Crystal	Space group	Functional	Result
TiCuAl	No. 156	EAM (force field)	conventional cell volume 47.20 Å³; number of formula units Z 1; volume per atom 15.73 Å³
BaSrLuBiO6	No. 7	HSE06	conventional cell volume 299.2 Å³; number of atoms in the cell 20
HfCuGa	P63/mmc	r2SCAN	conventional cell volume 95.82 Å³; number of atoms in the cell 6
NiCoO3	No. 146	HSE06	conventional cell volume (hexagonal axes) 259.8 Å³; number of formula units Z 6
6R-TaSe2	R3m	r2SCAN+D3(BJ)	conventional cell volume (hexagonal axes) 394.0 Å³; number of atoms in the cell 18
NaLi3Sr2S4	No. 129	r2SCAN+rVV10	conventional cell volume (20 atoms) 416.2 Å³
TiRuO4	P-421m	r2SCAN	conventional cell volume 753.1 Å³; number of atoms in the cell 72
TaVNbRu	No. 74	PBEsol	conventional cell volume (Z = 4) 244.3 Å³
Cu2MgMn3O8	No. 212	r2SCAN+rVV10	conventional cell volume (Z = 4) 556.6 Å³
CoNi3	No. 139	r2SCAN	conventional cell volume 84.38 Å³; number of atoms in the cell 8
HfZrN	No. 156	PBE	conventional cell volume 48.21 Å³; number of atoms in the cell 3
ZrNbSi2	No. 47	RPBE	conventional cell volume (4 atoms) 69.14 Å³